DFT results

Within r2SCAN, hexagonal AuGaO2 (No. 194) is found to have a unit cell volume (Z = 2) of 96.24 Å³.
Within PBEsol, orthorhombic TaSi2CGe2 (No. 44) is found to have a unit cell volume of 209.8 Å³, a number of formula units Z of 2 and a volume per atom of 17.49 Å³.
tetragonal W14TaMo (No. 121) was studied in EAM (force field), where its unit cell volume (Z = 2) equals 534.7 Å³ and its volume per atom equals 16.71 Å³.
Within r2SCAN, FeCo2Ga (P4/mmm) is found to have a unit cell volume of 45.90 Å³, a number of formula units Z of 1 and a volume per atom of 11.47 Å³.
orthorhombic V2CuZn (No. 40) was studied in SevenNet-0 (machine-learned potential), where its unit cell volume (16 atoms) equals 214.1 Å³ and its volume per atom equals 13.38 Å³.
Within PBEsol, YCuTeS (Cm) is found to have a unit cell volume of 368.9 Å³ and a number of atoms in the cell of 16.
YMnRuC2 (I-4m2) was studied in r2SCAN, where its unit cell volume equals 127.7 Å³, its number of atoms in the cell equals 10 and its volume per atom equals 12.77 Å³.
cubic SrTiO3 was studied in r2SCAN+U, where its unit cell volume equals 59.80 Å³ and its number of atoms in the cell equals 5.
In5N2Sb3 (R3m) was studied in PBE, where its unit cell volume (hexagonal axes, 30 atoms) equals 834.9 Å³ and its volume per atom equals 27.83 Å³.
Within r2SCAN, triclinic RbSb3O4I2 (No. 1) is found to have a unit cell volume (10 atoms) of 274.0 Å³ and a volume per atom of 27.40 Å³.
B2 RhGa (Pm-3m) was studied in RPBE, where its unit cell volume (2 atoms) equals 28.60 Å³ and its volume per atom equals 14.30 Å³.
orthorhombic Ca2Pt2In (No. 71) was studied in HISS+SOC, where its unit cell volume (Z = 2) equals 226.2 Å³.
Within PBEsol, cubic ordered Ba0.5Sr0.5CrO3 (No. 225) (remark: not the ground state) is found to have a unit cell volume of 456.8 Å³, a number of atoms in the cell of 40 and a volume per atom of 11.42 Å³.
tetragonal TiTaRhAl (No. 99) was studied in PBE, where its unit cell volume equals 64.35 Å³, its number of formula units Z equals 1 and its volume per atom equals 16.09 Å³.
tetragonal Rb2Hg2SnI4 (No. 139) was studied in r2SCAN+rVV10, where its unit cell volume (Z = 2) equals 698.0 Å³.
orthorhombic BaMgCdGe2 (No. 22) was studied in PBEsol, where its unit cell volume equals 482.0 Å³ and its number of atoms in the cell equals 20.
Al2CN2O2 (P63/mmc) was studied in r2SCAN, where its unit cell volume (Z = 2) equals 136.6 Å³.
Within CHGNet 0.3.0 (machine-learned potential), Sr2OsZnO6 (C2/m) is found to have a unit cell volume of 256.4 Å³ and a number of atoms in the cell of 20.
rhombohedral La2GeTiO6 (No. 148) was studied in HSE06, where its unit cell volume (hexagonal axes, 30 atoms) equals 402.4 Å³.
Within PBEsol, HgSiBi2 (P3m1) is found to have a unit cell volume of 135.4 Å³ and a number of atoms in the cell of 4.
Within r2SCAN, tetragonal BaAg2P2 (No. 139) is found to have a unit cell volume of 213.8 Å³ and a number of formula units Z of 2.
Within r2SCAN, tetragonal W3Pt2Ni (No. 123) is found to have a unit cell volume of 87.21 Å³ and a number of formula units Z of 1.
trigonal AlBiO3 (No. 164) was studied in MACE-MPA-0 (machine-learned potential), where its unit cell volume equals 135.4 Å³ and its number of atoms in the cell equals 10.
monoclinic ScAlN2 (No. 8) was studied in PBEsol, where its unit cell volume equals 235.4 Å³, its number of formula units Z equals 6 and its volume per atom equals 9.810 Å³.
rock-salt LaAs (No. 225) was studied in PBE, where its unit cell volume equals 238.0 Å³ and its number of atoms in the cell equals 8.
Within PET-OMAD-S+D3(BJ) (machine-learned potential), triclinic SrMg5TeSe5 (No. 1) is found to have a unit cell volume (12 atoms) of 260.7 Å³.
cubic TiCo3 (No. 225) was studied in MACE-MPA-0 (machine-learned potential), where its unit cell volume equals 190.0 Å³ and its number of atoms in the cell equals 16.
Within r2SCAN, orthorhombic BaY2O4 (No. 63) is found to have a unit cell volume (Z = 4) of 442.5 Å³ and a volume per atom of 15.80 Å³.
Within r2SCAN, orthorhombic Cu2CaGeS2Te2 (No. 42) is found to have a unit cell volume (32 atoms) of 775.7 Å³ and a volume per atom of 24.24 Å³.
Within r2SCAN+rVV10, rhombohedral KLuSe2 (No. 166) is found to have a unit cell volume (hexagonal axes) of 329.6 Å³, a number of atoms in the cell of 12 and a volume per atom of 27.47 Å³.
cubic V6CuAu (No. 200) was studied in r2SCAN, where its unit cell volume equals 108.4 Å³ and its number of atoms in the cell equals 8.
monoclinic Sb3Al2GaP2As4 (No. 8) was studied in PBE, where its unit cell volume (24 atoms) equals 600.1 Å³.